1. monoclinic zirconium oxide (P2₁/c, monoclinic), Zr-site Sr: HSE06 hybrid DFT (remark: the host may rearrange around Sr_Zr(+2)) metastable (2+/+) CTL above the VBM 0.53 eV, metastable (2+/+) CTL below the CBM 4.68 eV
2. hexagonal La2O3 (P-3m1), Ge on La's site next to Hf on La's site: r2SCAN meta-GGA (remark: the host may rearrange around Ge_La–Hf_La(0)) metastable (+/0) CTL above the VBM 1.92 eV, metastable (0/-) CTL above the VBM 3.82 eV